Simulation summary

MnAl₇Nb₈O₃₁F [Pm, no. 6], element: F / a learned potential, harmonic, on a structure that the potential relaxed and DFT didn't / ω_upper/ω_lower of the lowest phonon gap (MLIP, 1 if none) 1 / zero-point vibrational energy (ZPVE) from a machine-learning interatomic potential 79.5 meV/atom / vibrational entropy at 298 K from a machine-learning potential 739 J/(mol K) / F-projected average phonon frequency ⟨ω⟩ (ML potential) 293 cm⁻¹ / MLIP-predicted per-axis RMS thermal displacement of F atoms at 298 K 0.155 Å
Fe₃Co₄Pt [P4/mmm, no. 123] / r²SCAN / E_above_hull 50 meV/atom / energy of cohesion 4.99 eV atom⁻¹ / DOS(EF) 0.54 per eV per atom / unrenormalized Sommerfeld coefficient γ0 10.16 mJ/(mol K²) / calculated density 10.45 g/cm^3 / DFT+SOC formation energy -0.163 eV atom⁻¹